Simulation summary

Compound	Space group	Theory	Yb-projected spin moment magnitude from a calculation with spin-orbit coupling [μ_B]	net spin magnetisation including spin-orbit coupling [μB per formula unit]
HfIr2Yb	No. 123	DFT (r2SCAN)	0.29	0.30